First-principles data

When a V_O× center (site 2 of 4) in Cs2Li2TiO4 (P-1) (supercell of 36 atoms) is calculated with PBEsol+DMFT, the largest persistent d-electron local moment in the paramagnet is 0.067 μ_B and the largest instantaneous d-electron local moment is 1.274 μ_B. We ran r2SCAN+rVV10 on iron(110) deposited on calcium carbonate (10−14) (remark: this method failed a lab check: a work of adhesion's change between two substrates) and found that its work of separation is 0.810 J m-2, its work of adhesion W_ad (at most 2γ_metal) is 0.814 J m-2 and its wetting angle θ is 136 deg. When Im-3m Nb(100) on I-42m Ag2ZnSnS4(001) is calculated with r2SCAN+rVV10 with HSE06 band edges (remark: this method failed a lab check: a barrier's change between two metals on one substrate), the n-type SBH is 0.540 eV and the p-type SBH is 0.785 eV. We ran MACE-MPA-0 (machine-learned potential) on LiNi5 (R32) and found that its compression modulus is 150 GPa. We ran PET-MAD-S 1.6 (machine-learned potential) on BSi2P (I-42d) (under 6 GPa) and found that its minimum optical phonon frequency ω_min at the Γ point (imaginary modes negative) is 211.8 cm-1. When MnCr3Te4 (P-42m) is calculated with DFT (PBEsol), the average volume per atom is 25.3 Å3/atom. We ran r2SCAN with HSE06 band edges on a palladium monotelluride contact on gallium nitride (0001) (remark: this method failed its lab check) and found that its n-type SBH is 0.61 eV and its p-type SBH is 2.54 eV. We ran DFT (r2SCAN) on InAs3O9 (Cc) and found that its n for E ∥ (θ = 18° from z, φ = 0° from x) is 1.719, its n (E ∥ b) is 1.743 and its n for E ∥ (θ = 72° from z, φ = 180° from x) is 1.748. When RbHg2InTe4 (I222) is calculated with DFT (LDA) (remark: doubtful: it includes the strain energy of another functional's geometry), the E_form is -0.33 eV/atom. We ran DFT (r2SCAN) on TiTaNi (Fddd) and found that its total magnetic moment per atom is 0.07 Bohr magnetons per atom. We ran DFT (r2SCAN) on Na6H5F (C2/m) and found that its electron occupation of the 1s subshell per hydrogen atom is 1.6, its VBM-referenced center of mass of the occupied H 1s partial DOS is -0.81 eV, its electron occupation of the 2p subshell per fluorine atom is 5.8 and its VBM-referenced center of mass of the occupied F 2p partial DOS is -3.84 eV. We ran DFT (LDA) on AgCu2In5 (Cm) (-2.4% biaxial strain in the (001) plane) (remark: doubtful: the k-mesh, or the interpolation on it, may be too coarse) and found that its average DOS within approximately ±0.2 eV of the Fermi level is 0.346 states/eV per atom. When Ba2EuTaO6 (R-3) is calculated with DFT (r2SCAN), the electron occupation of the 5d subshell per tantalum atom is 2.4, the VBM-referenced center of mass of the occupied Ta 5d partial DOS is -3.74 eV, the electron occupation of the 2p subshell per oxygen atom is 5.0 and the VBM-referenced center of mass of the occupied O 2p partial DOS is -2.29 eV. When holes in Ag3Bi3TiS8 (R-3m) is calculated with r2SCAN + spin-orbit coupling (remark: The undoped crystal's own electrons and holes change the coefficient by 10 μV/K or more up to 10¹⁸ per cm³ at 600 K and up to 10¹⁹ at 900 K, and the second set's often at heavier doping and lower temperature too. Those values hang on the gap, and on giving electrons and holes the same relaxation time. r2SCAN usually makes a gap too narrow. HSE06 gives these bands a gap of 0.89 eV), the maximum PF/τ at 300 K is 11 ×10¹⁰ W/(m K² s), the maximum PF/τ at 600 K is 29 ×10¹⁰ W/(m K² s) and the maximum PF/τ at 900 K is 49 ×10¹⁰ W/(m K² s). When LiLaSe2 (R-3m) is calculated with r2SCAN+rVV10, the calculated E_g is 2.07 eV. We ran r2SCAN + spin-orbit coupling on Sr5AgO6 (C2/m) and found that its m_orb(Ag) for M ∥ b is 0.028 μ_B and its μ_orb of Ag (spins ∥ [0.98 0 1]) is 0.028 μ_B. We ran r2SCAN+U on lanthanum chromate(V) (LaCrO4) (I41/amd) and found that its B/G is 3.30, its speed of longitudinal sound waves is 5.83 km/s, its sound velocity v_T (shear mode) is 2.71 km/s, its Debye velocity is 3.05 km/s, its Debye characteristic temperature is 368 K and its lower limit of lattice thermal conductivity is 1.0 W m⁻¹ K⁻¹. We ran r2SCAN+rVV10 shifted to the HSE06 gap on KTlZnCl4 (P21/m) and found that its refractive index n (λ → ∞) is 1.80, its high-frequency dielectric constant ε_∞ is 3.23, its real refractive index (589 nm) is 1.83, its double refraction at long wavelengths is 0.043, its double refraction for 589 nm light is 0.048 and its Abbe's number is 32. We ran r2SCAN with HSE06 band edges on a Zn_i center in Zn2WO4 (C2/c) (at the chemical potential limit most favorable to the defect) (remark: further charges may be stable) and found that its energy of formation for net charge 0 with the electron chemical potential at the VBM is 1.83 eV. We ran r2SCAN+rVV10 with HSE06 band edges on interstitial H in In3AlSb4 (P-43m) and found that its transition level ε(+/−) measured from the VBM is 0.41 eV and its transition level ε(+/−) measured down from the CBM is 0.43 eV. We ran r2SCAN+U on the (100) surface plane of TiVF6 (Fm-3m) (outermost layer F, subsurface TiVF4) and found that its mean tensile surface stress (τ_11 + τ_22)/2 is 0.0 N/m. When TiMoB2 (Amm2) is calculated with DFT (PBEsol), the room-temperature resistivity is 13.0 μΩ·cm. When Zr3IrPdAuZn3 (P-6) is calculated with DFT (r2SCAN), the density of states at the Fermi level is 0.48 per eV per atom. When a V_Ag center in Ag2GaAlSe4 (I-4) (Wyckoff 2c, x = 0, y = 0.5, z = 0.25) is calculated with hybrid DFT (HSE06), the transition level ε(0/−) measured from the VBM is 0.08 eV and the transition level ε(0/−) measured down from the CBM is 1.80 eV. When LiK2BiBr6 (R3) is calculated with PET-MAD-S 1.6 (machine-learned potential) (remark: without LO-TO splitting), the maximum zone-center phonon frequency (no LO-TO splitting) is 209 cm-1. When Ta9Te8 (P1) is calculated with DFT (r2SCAN), the E_form is -0.29 eV/atom. When Zr2Au3 (P4/nmm) is calculated with DFT (r2SCAN), the 11 component of the elastic stiffness tensor in Voigt notation is 186 GPa, the 12 component of the elastic stiffness tensor in Voigt notation is 142 GPa, the 13 component of the elastic stiffness tensor in Voigt notation is 117 GPa, the 33 component of the elastic stiffness tensor in Voigt notation is 238 GPa, the 44 component of the elastic stiffness tensor in Voigt notation is 64.6 GPa and the 66 component of the elastic stiffness tensor in Voigt notation is 99.1 GPa. When P-4m2 InGaAs2(001) [zincblende (100)] on C2/m Ga2O3(100) is calculated with r2SCAN+rVV10, the work of separation is 0.648 J m-2, the shortest nearest-neighbour distance across the interface is 2.00 angstrom and the interface dipole potential is 0.263 eV. We ran r2SCAN+rVV10 on Ba3Si2P4 (C2/c) and found that its electron occupation of the 5p subshell per barium atom is 6.0, its VBM-referenced center of mass of the occupied Ba 5p partial DOS is -13.20 eV, its electron occupation of the 3p subshell per silicon atom is 2.6, its electron occupation of the 3p subshell per phosphorus atom is 4.4 and its VBM-referenced center of mass of the occupied P 3p partial DOS is -1.96 eV. When Sr2Pd6AlAs (R-3m) is calculated with DFT (r2SCAN), the average Sr Bader charge is 1.46 e, the average Pd Bader charge is -0.76 e, the average Al Bader charge is 1.88 e and the average As Bader charge is -0.22 e. We ran r2SCAN with HSE06 band edges on a V_Ge center in MgGa2GeN4 (I-42m) (remark: further charges may be stable) and found that its free-to-bound emission linewidth at 300 K (hole capture in charge state 0) is 0.53 eV. We ran r2SCAN+U on Na4Co7O14 (P-6) and found that its calculated E_g is 1.33 eV.